monoclinic NaLiGeS$_{3}$ (Cc) by r2SCAN+rVV10 → cell volume V 530.9 Å³, number of atoms in the cell 24
tetragonal Y$_{3}$Ag$_{2}$Au (P4/mmm) by r2SCAN meta-GGA → unit cell volume 141.2 Å³, number of formula units Z 1
trigonal InAlN$_{2}$ (P3m1) by GGA-PBE → unit cell volume 52.91 Å³, number of formula units Z 1
orthorhombic GeSi$_{2}$O$_{6}$ (C222) by PET-MAD-S 1.6 (machine-learned potential) → conventional cell volume (18 atoms) 261.4 Å³, volume per atom 14.52 Å³
cubic LiAl$_{2}$ (Fm$\bar{3}$m) by PET-OMat-S (machine-learned potential) → conventional cell volume (12 atoms) 211.5 Å³
tetragonal FeF$_{3}$ (I4/mcm) by r2SCAN+U → unit cell volume 221.9 Å³, number of atoms in the cell 16
monoclinic Pb$_{3}$Ru$_{2}$O$_{8}$ (C2) by r2SCAN meta-GGA → cell volume V 1133 Å³, number of atoms in the cell 78
NaLiNb2O6 (R3) by MACE-MPA-0 (machine-learned potential) → unit cell volume (hexagonal axes) 378.0 Å³, number of atoms in the cell 30
Rb3BiBr6 (R3) by r2SCAN+rVV10 → cell volume V (hexagonal axes, Z = 3) 1221 Å³, volume per atom 40.70 Å³
orthorhombic CoB (Pnma) by PET-OMat-S (machine-learned potential) → conventional cell volume 62.15 Å³, number of atoms in the cell 8, volume per atom 7.769 Å³
NiAs-type NbS (P6$_{3}$/mmc) by AM05 → unit cell volume 60.67 Å³, number of atoms in the cell 4
orthorhombic LaTaN$_{3}$ (Pbam) by r2SCAN meta-GGA → volume of the unit cell 273.8 Å³, number of atoms in the cell 20
orthorhombic NbBe (Cmcm) by r2SCAN meta-GGA → unit-cell volume (8 atoms) 106.4 Å³
rhombohedral Co$_{5}$Al$_{2}$ (R$\bar{3}$m) by GGA-PBEsol → volume of the unit cell (hexagonal axes) 232.9 Å³, number of formula units Z 3
tetragonal FrRbAg$_{2}$F$_{5}$ (P4/mmm) by r2SCAN meta-GGA → cell volume V (Z = 1) 168.8 Å³
tetragonal LiMgLaPd$_{2}$ (I$\bar{4}$m2) by r2SCAN+SOC → unit cell volume (Z = 2) 204.3 Å³, volume per atom 20.43 Å³